Simulation summary

Formula, Space group, Theory, Result
Rb₂LiGaCl₆, #164, r²SCAN+rVV10, energy above hull 7 meV/atom; cohesive energy 3.38 eV/atom; density 3.10 g/cm³
T′-phase Eu₂CuO₄, -, r2SCAN, energy above hull 0.0 meV/atom; cohesive energy 5.28 eV/atom; density 7.95 g/cm³
KFe3F9, Amm2, r²SCAN+U, energy above hull 19 meV/atom; density 3.24 g/cm³
Ba₄Pd₂CuZn, #187, r²SCAN+rVV10, energy above hull 4 meV/atom; cohesive energy 3.32 eV/atom; density 5.08 g/cm³
K₄La₃CeTe₈, #166, r²SCAN+rVV10, energy above hull 0.0 meV/atom; cohesive energy 4.27 eV/atom; density 4.71 g/cm³; formation energy with spin-orbit coupling -1.719 eV/atom
Li₄CuNpO₆, #5, r2SCAN, energy above hull 50 meV/atom; cohesive energy 4.90 eV/atom; density 6.05 g/cm³; formation energy with spin-orbit coupling -2.291 eV/atom
NiFeCrO₄ spinel, #91, r²SCAN+U, energy above hull 0.0 meV/atom; density 5.33 g/cm³
BiCuCr₂O₈, #119, r²SCAN+U, energy above hull 96 meV/atom; density 5.38 g/cm³; formation energy with spin-orbit coupling -1.386 eV/atom